Simulation summary

r2SCAN+rVV10 gives Nb2Ni3P4 (#11) a unit cell volume (18 atoms) of 248.4 Å³.
GGA-PBEsol gives LiIBr2 (C2/m) a unit cell volume of 242.5 Å³ and a number of formula units Z of 2.
r²SCAN predicts that Ce6Pd12In5 (P63/mcm) has a unit cell volume of 958.6 Å³, a number of formula units Z of 2 and a volume per atom of 20.84 Å³.
PBE+U gives KMnTa2O7 (#26) a unit cell volume (22 atoms) of 300.7 Å³.